| formula | symmetry | functional | remark | result |
|---|---|---|---|---|
| ReMoO6 (rhenium molybdenum oxide) | Cmmm | PET-MAD-S 1.6 (machine-learned potential) | - | conventional cell volume 701.6 Å³; number of formula units Z 6; volume per atom 14.62 Å³ |
| Li2PtH4 (lithium platinum hydride) | I4/mmm | SevenNet-0 (machine-learned potential) | doubtful: it relaxed to a cell whose proportions differ from the given one's by over 8% | conventional cell volume (14 atoms) 149.1 Å³ |
| Y4NiMn3O12 | P-1 | r2SCAN+U | - | conventional cell volume 221.8 Å³; number of atoms in the cell 20 |
| C15 Pt2Ho | - | LAK | - | conventional cell volume (Z = 8) 457.2 Å³ |